PdPtCu$_{2}$ [R3m]; DFT-r2SCAN; CIELAB lightness L*: 83; CIE a*: 1; b* coordinate in CIELAB colour space: 3; CIELAB chroma: 3
CdGa$_{4}$O$_{7}$ [C2/c], Si replacing Ga (site 2 of 2), 1 of 8 replaced; DFT-r2SCAN; unit-cell parameter a: 13.07 Å; cell length b: 9.143 Å; lattice constant c: 5.536 Å; ⟨d⟩ from the doped site to its 4 NNs: 1.650 Å; lattice volume change on a per-atom basis: -0.139 %
In3AlN4 [Cm], N vacancy, site 2a at 0.43 0 0.1; DD-RSH-CAM (remark: further charges may be stable); ε(1+/0) − E$_{v}$: 1.52 eV; E$_{c}$ − ε(1+/0): 0.01 eV
zircon-type gadolinium orthoarsenate; optB88-vdW+U+SOC; net magnetization: 1.16 μB per atom
Sr$_{2}$Au$_{6}$ZnSn [C2/m]; DFT-r2SCAN; electronic density of states at the Fermi level N(E$_{F}$): 0.30 per eV per atom
Cu$_{7}$ZnAl$_{4}$ [P-1]; DFT-r2SCAN; bulk elastic modulus: 138 GPa
MgCdTe$_{2}$ [Pm]; r²SCAN and r²SCAN+rVV10; largest ω$_{LO}$ among the polar modes: 283 cm⁻¹
TaRuPdPt [Pmmm]; DFT-r2SCAN; minimum palladium–platinum bond distance d$_{min}$: 2.72 Å; minimum tantalum–ruthenium bond distance d$_{min}$: 2.72 Å
Ga$_{3}$Al$_{2}$ [P-1]; DFT-r2SCAN; stiffness coefficient c$_{11}$: 97.2 GPa; stiffness coefficient c$_{12}$: 59.6 GPa; stiffness coefficient c$_{13}$: 63.8 GPa; stiffness coefficient c$_{22}$: 87.1 GPa; stiffness coefficient c$_{23}$: 51.4 GPa; stiffness coefficient c$_{33}$: 92.2 GPa
AgCuCdSiTe$_{4}$ [I-4], In replacing Cd; DFT-HSE06; ε(1+/0) − E$_{v}$: 1.03 eV; E$_{c}$ − ε(1+/0): 0.14 eV; ε(0/1-) − E$_{v}$: 1.16 eV; E$_{c}$ − ε(0/1-): 0.01 eV
Sc3Cu4Ge2 [P-62m]; DFT-r2SCAN; Sc 3d partial density of states at the Fermi level per eV per Sc atom: 0.72; Cu 3d partial density of states at the Fermi level per eV per Cu atom: 0.14; Ge 4s partial density of states at the Fermi level per eV per Ge atom: 0.015; Ge 4p partial density of states at the Fermi level per eV per Ge atom: 0.26
RhSn2 [I4/mcm]; PBEsol+DMFT; long-time d-shell moment in the paramagnet (maximum over sites): 0.037 μ_B; largest instantaneous d-shell magnetic moment: 1.155 μ_B; quasi-particle mass in units of the bare band mass: 1.060